ZrCoNi6 in P4/mmm | PBEsol+SOC | density of states within about 0.2 eV of the Fermi energy 1.269 states/eV per atom | max. atomic spin moment m_s 1.886 Bohr magnetons | maximum magnitude of the site-projected orbital moment 0.135 Bohr magnetons
Ca5Tl4Sn in P4/mmm, no. 123 | DFT-PBEsol | density of states within about 0.2 eV of the Fermi energy 0.511 states/eV per atom